ScHCl (R-3m) / r2SCAN+rVV10 / small-sphere absorption in water over the 400–700 nm range 33 μm²/μm³ / small-sphere absorption in water over the 700–1350 nm range 6.6 μm²/μm³
WAu(110) surface (#221), d_slab = 13.6 Å / MACE-MPA-0 (machine-learned potential) / surface energy per unit area -0.08 J/m²
amorphous Hf60Al16Zr16Ta8 oxide / r2SCAN+rVV10 (remark: a learned potential made the glass) / volumetric mass density 7.89 g cm⁻³
MgSnO3 (#12) / PBEsol / softest optical mode frequency at q = 0 (negative if unstable) 83.70 1/cm